Ba5Bi3O [I4/mcm], (101) surface, ending in half a plane of Ba over Bi, pattern: 1 of 2 that end so, from the bulk band edges by hybrid DFT (HSE06) -> surface electron affinity (EA) 1.96 eV